cubic BZO, Li_i by the study of a defect (r2SCAN, against HSE06's band edges) -> ΔH_f of the defect at E_F = E_VBM + E_g/2 in its most favorable growth limit -0.42 eV, mid-gap formation enthalpy ΔH_f of the Li interstitial (Δμ_Li = 0 relative to the element) -0.42 eV
Ag2Ga2Te3S [C2], Zn on Ga's site by the study of a defect (r2SCAN+rVV10, against HSE06's band edges) -> ΔH_f of the defect at E_F = E_VBM + E_g/2 in its most favorable growth limit 0.51 eV
SrMg2P2 [P-3m1], Rb_Sr by the study of a defect (r2SCAN, against HSE06's band edges) -> ΔH_f of the defect at E_F = E_VBM + E_g/2 in its most favorable growth limit 0.68 eV
cadmoselite (cadmium(II) selenide), Na_i by the study of a defect (r2SCAN, against HSE06's band edges) -> ΔH_f of the defect at E_F = E_VBM + E_g/2 in its most favorable growth limit -0.31 eV, ΔE_f of the interstitial (E_F at mid-gap, μ of the pure element) -1.53 eV
BeGa2SiN4 [I-4], Na_i by the study of a defect (r2SCAN, against HSE06's band edges, with one trapped carrier's self-interaction removed) -> ΔH_f of the defect at E_F = E_VBM + E_g/2 in its most favorable growth limit 5.39 eV, mid-gap formation enthalpy ΔH_f of the Na interstitial (Δμ_Na = 0 relative to the element) 5.25 eV
AgMg2AlTe4 [I-42m], interstitial F by the study of a defect (r2SCAN+rVV10, against HSE06's band edges) -> ΔH_f of the defect at E_F = E_VBM + E_g/2 in its most favorable growth limit 0.88 eV, ΔE_f of the interstitial (E_F at mid-gap, μ of the pure element) -3.94 eV
SbO(AsO4) [P2_12_12_1], Ge_As by the study of a defect (r2SCAN, against HSE06's band edges, with one trapped carrier's self-interaction removed) -> ΔH_f of the defect at E_F = E_VBM + E_g/2 in its most favorable growth limit 1.65 eV
Au3NbTe4 [P-43m], H_i by the study of a defect (r2SCAN+rVV10, against HSE06's band edges) -> ΔH_f of the defect at E_F = E_VBM + E_g/2 in its most favorable growth limit 1.39 eV
OsSe2 (osmium diselenide) [Pnnm], H_i by the study of a defect (r2SCAN, against HSE06's band edges) -> ΔH_f of the defect at E_F = E_VBM + E_g/2 in its most favorable growth limit 1.42 eV
wolframite-type magnesium molybdate, Cu_i by the study of a defect (r2SCAN, against HSE06's band edges, with one trapped carrier's self-interaction removed) -> ΔH_f of the defect at E_F = E_VBM + E_g/2 in its most favorable growth limit 0.45 eV, ΔE_f of the interstitial (E_F at mid-gap, μ of the pure element) 0.45 eV
tetragonal BaO2 [I4/mmm], N on O's site by the study of a defect (r2SCAN, against HSE06's band edges) -> ΔH_f of the defect at E_F = E_VBM + E_g/2 in its most favorable growth limit 2.28 eV
Mg2HgCdSe4 [I-42m], H_i by the study of a defect (r2SCAN+rVV10, against HSE06's band edges) -> ΔH_f of the defect at E_F = E_VBM + E_g/2 in its most favorable growth limit 1.23 eV